Computed values

Compound; Symmetry; Functional; Result
Sr2GdOsO6; P21/c, no. 14; r²SCAN; "maximum spin moment within an atomic sphere 6.82 μB; energy difference E_non-AM − EAM between the most stable non-altermagnetic and altermagnetic orders -0.3 meV per magnetic atom"
CoCl3F4; P-1, no. 2; r2SCAN+U+rVV10; maximum spin moment within an atomic sphere 3.04 μB
Li4Fe3AlO8; R-3m, no. 166; r2SCAN+U; maximum spin moment within an atomic sphere 3.99 μB
Y7Mg2Co2; Imm2, no. 44; r²SCAN; "maximum spin moment within an atomic sphere 1.16 μB; energy difference E_non-AM − EAM between the most stable non-altermagnetic and altermagnetic orders -9.0 meV per magnetic atom"
Cs2SrNiF6; Fm-3m; r2SCAN+U; maximum spin moment within an atomic sphere 1.76 μB
ordered Sr0.5Ca0.5La; P4mm, no. 99; r²SCAN; maximum spin moment within an atomic sphere 0.06 μB
KVOF3; Pnma, no. 62; r2SCAN+U; "maximum spin moment within an atomic sphere 0.73 μB; splitting between spin-up and spin-down bands averaged over the top 1 eV of filled states 0.000 eV; average spin splitting in the lowest 1 eV of unoccupied states 0.001 eV; energy difference E_non-AM − EAM between the most stable non-altermagnetic and altermagnetic orders 0.0 meV per magnetic atom"
ZrMnNiSi2; I-4m2; r²SCAN; maximum spin moment within an atomic sphere 2.74 μB